Simulation summary

## ScNi4Si (space group Cmmm)
r2SCAN results
energy above the convex hull: 5 meV atom⁻¹
atomisation energy per atom: 5.13 eV/atom
DOS at the Fermi level: 0.62 per eV per atom
band-structure Sommerfeld coefficient γ_band: 8.76 mJ/(mol K²)
calculated density: 6.82 g/cm^3

## chalcopyrite InGaSb2
r²SCAN+rVV10 results
heat capacity at constant volume (50 K): 41.2 J/(mol K)
heat capacity at constant volume (100 K): 72.4 J/(mol K)
heat capacity at constant volume (200 K): 91.2 J/(mol K)
heat capacity at constant volume (298 K): 95.6 J/(mol K)
heat capacity at constant volume (600 K): 98.8 J/(mol K)
heat capacity at constant volume (1000 K): 99.6 J/(mol K)

## Ni3Rh2Pt4 (space group C2/m)
r2SCAN results
energy above the convex hull: 37 meV atom⁻¹
atomisation energy per atom: 5.35 eV/atom
DOS at the Fermi level: 0.99 per eV per atom
band-structure Sommerfeld coefficient γ_band: 20.88 mJ/(mol K²)
calculated density: 15.74 g/cm^3
ΔH_f (incl. SOC): -0.060 eV/atom

## Cu3Sn (space group P63/mmc)
r²SCAN, harmonic, at constant volume results
molar heat capacity at constant volume at 298 K (harmonic, r²SCAN): 96.0 J/(mol K)
experimental value: Cu3Sn (phase not stated): heat capacity 101 J/(mol K) (298 K)

## divanadium trisulfide (V2S3) (space group P21/c)
r2SCAN results
energy above the convex hull: 18 meV atom⁻¹
atomisation energy per atom: 4.86 eV/atom
DOS at the Fermi level: 0.26 per eV per atom
band-structure Sommerfeld coefficient γ_band: 3.00 mJ/(mol K²)
calculated density: 3.82 g/cm^3
experimental value: V2S3 (phase not stated): density 4.7 g/cm³ (288 to 298 K)

## MnNi4Al3 (space group Im-3m)
r²SCAN, quasi-harmonic to first order, at constant pressure, with the electrons' part, if any results
heat capacity at constant pressure at 300 K (r2SCAN): 185.6 J/(mol K)

## Cs2CuNiAs2 (space group P1)
PBEsol+DMFT results
Sommerfeld coefficient γ: 10.446 mJ/(mol K²)

## PtRhCo8 (space group P4/m), biaxially strained by +3% in the (001) plane
PBEsol+DMFT results
Sommerfeld coefficient γ: 189.5 mJ/(mol K²)

## ScPt2Zn4 (space group P42/mnm)
r2SCAN results
energy above the convex hull: 65 meV atom⁻¹
atomisation energy per atom: 3.66 eV/atom
DOS at the Fermi level: 0.38 per eV per atom
band-structure Sommerfeld coefficient γ_band: 6.23 mJ/(mol K²)
calculated density: 10.38 g/cm^3
ΔH_f (incl. SOC): -0.606 eV/atom

## Ta4W3Mo (space group Pmmm)
r2SCAN results
energy above the convex hull: 12 meV atom⁻¹
atomisation energy per atom: 7.79 eV/atom
DOS at the Fermi level: 0.78 per eV per atom
band-structure Sommerfeld coefficient γ_band: 14.64 mJ/(mol K²)
calculated density: 16.98 g/cm^3
ΔH_f (incl. SOC): -0.122 eV/atom

## Sr2YPd3Sb4 (space group P-4m2)
r²SCAN+rVV10 results
energy above the convex hull: 97 meV atom⁻¹
atomisation energy per atom: 4.20 eV/atom
DOS at the Fermi level: 0.50 per eV per atom
band-structure Sommerfeld coefficient γ_band: 11.8 mJ/(mol K²)
calculated density: 7.07 g/cm^3
ΔH_f (incl. SOC): -0.918 eV/atom

## SrRh4Sb2 (space group P42/mnm)
r2SCAN results
energy above the convex hull: 26 meV atom⁻¹
atomisation energy per atom: 4.64 eV/atom
DOS at the Fermi level: 0.65 per eV per atom
band-structure Sommerfeld coefficient γ_band: 10.71 mJ/(mol K²)
calculated density: 9.29 g/cm^3
ΔH_f (incl. SOC): -0.545 eV/atom

## CaCu5-type YCu5 (space group P6/mmm)
r2SCAN results
heat capacity at constant volume (50 K): 45.0 J/(mol K)
heat capacity at constant volume (100 K): 99.6 J/(mol K)
heat capacity at constant volume (200 K): 133.8 J/(mol K)
heat capacity at constant volume (298 K): 142.2 J/(mol K)
heat capacity at constant volume (600 K): 147.6 J/(mol K)
heat capacity at constant volume (1000 K): 148.8 J/(mol K)

## HfTaTi2Se8 (space group C2/m), isolated sheet, 1 ML
PBEsol+DMFT results
Sommerfeld coefficient γ: 16.32 mJ/(mol K²)

## Ca3Zn4 (space group Cmcm)
r2SCAN results
energy above the convex hull: 5 meV atom⁻¹
atomisation energy per atom: 2.01 eV/atom
DOS at the Fermi level: 0.57 per eV per atom
band-structure Sommerfeld coefficient γ_band: 9.38 mJ/(mol K²)
calculated density: 3.85 g/cm^3

## SrIr4Si3 (space group P4/mmm)
r2SCAN results
energy above the convex hull: 28 meV atom⁻¹
atomisation energy per atom: 6.34 eV/atom
DOS at the Fermi level: 0.35 per eV per atom
band-structure Sommerfeld coefficient γ_band: 6.56 mJ/(mol K²)
calculated density: 11.78 g/cm^3
ΔH_f (incl. SOC): -0.774 eV/atom

## Sr2Pt8P (space group Amm2)
r2SCAN results
energy above the convex hull: 0.0 meV atom⁻¹
atomisation energy per atom: 5.56 eV/atom
DOS at the Fermi level: 0.40 per eV per atom
band-structure Sommerfeld coefficient γ_band: 10.4 mJ/(mol K²)
calculated density: 14.33 g/cm^3
ΔH_f (incl. SOC): -0.752 eV/atom

## Y2Pd4AuGe3 (space group P-4m2)
r2SCAN results
energy above the convex hull: 92 meV atom⁻¹
atomisation energy per atom: 4.71 eV/atom
DOS at the Fermi level: 0.63 per eV per atom
band-structure Sommerfeld coefficient γ_band: 14.9 mJ/(mol K²)
calculated density: 9.11 g/cm^3
ΔH_f (incl. SOC): -0.739 eV/atom

## ZrOs (space group R-3m)
PET-OMAD-S (machine-learned potential) results
coefficient of linear expansion at 300 K averaged over the three principal axes: 6.303 ×10⁻⁶ K⁻¹
mean Gruneisen parameter ⟨γ⟩ (300 K): 1.698
C_p at 300 K: 47.72 J/(mol K)
S at 298.15 K: 66.60 J/(mol K)

## Gd3FeO6 (space group Cmc21)
r²SCAN+U results
lattice vibrational entropy at 50 K: 16 J/(mol K)
lattice vibrational entropy at 100 K: 59 J/(mol K)
lattice vibrational entropy at 200 K: 148 J/(mol K)
lattice vibrational entropy at 298 K: 222 J/(mol K)
lattice vibrational entropy at 600 K: 377 J/(mol K)
lattice vibrational entropy at 1000 K: 500 J/(mol K)

## CaFePtSi2 (space group I-4m2)
PBEsol+DMFT results
Sommerfeld coefficient γ: 6.060 mJ/(mol K²)

## La2MgAg4In3 (space group P-4m2)
r2SCAN results
energy above the convex hull: 71 meV atom⁻¹
atomisation energy per atom: 3.18 eV/atom
DOS at the Fermi level: 0.67 per eV per atom
band-structure Sommerfeld coefficient γ_band: 15.8 mJ/(mol K²)
calculated density: 7.33 g/cm^3

## molybdenum mononitride (MoN) (space group P63/mmc), under 4.5 GPa pressure
PBEsol+DMFT results
Sommerfeld coefficient γ: 1.884 mJ/(mol K²)

## DyAl (space group Pbcm)
r2SCAN results
energy above the convex hull: 0.0 meV atom⁻¹
DOS at the Fermi level: 0.54 per eV per atom
band-structure Sommerfeld coefficient γ_band: 2.56 mJ/(mol K²)
calculated density: 6.80 g/cm^3
experimental value: density 6.783 g/cm³ (rhombic, X-ray density)